Simulation summary

Calculations on TiSi2-type Al2Ru (at a pressure of 3 GPa) with MS2 yield a theoretical direct band gap of 1.291 eV.